Calculated properties

- NiMoSi (F-43m): DFT-PBE volume of the conventional unit cell (Z = 4) 176.0 Å³
- 10H-zinc sulfide (P63mc): DFT-r2SCAN cell volume V 391.6 Å³, number of formula units Z 10
- NiPt3 (P4/mmm): MS-B86bl volume of the unit cell 55.75 Å³, number of formula units Z 1
- PtRbCsC2 (P3m1): DFT-HSE06 volume of the unit cell (Z = 1) 141.0 Å³
- TbRb3F6 (R3): DFT-r2SCAN conventional cell volume (hexagonal axes) 643.8 Å³, number of formula units Z 3, volume per atom 21.46 Å³
- ScOCl (scandium oxychloride) (Pmmn): rVV10 conventional cell volume (Z = 2) 111.9 Å³, volume per atom 18.65 Å³
- GaZnMg2Ba (I4mm): r2SCAN+D3(BJ)-ATM volume of the conventional unit cell (10 atoms) 254.1 Å³
- B4PAs2Sb (R3m): DFT-PBEsol volume of the unit cell (hexagonal axes) 340.0 Å³, number of formula units Z 3